[DFT (r2SCAN)] hexagonal Al2PdRhTi2 (P-6m2, hexagonal): bulk modulus B = 144 GPa
[DFT (r2SCAN)] monoclinic HfNiS3Sr (P21/m, monoclinic): bulk modulus B = 75.7 GPa
[r²SCAN+rVV10] monoclinic BaNiSr (C2/m, monoclinic): bulk modulus B = 12.5 GPa
[r²SCAN+rVV10] tetragonal ordered GaSb0.5P0.5 (P-4m2, tetragonal): bulk modulus B = 69.3 GPa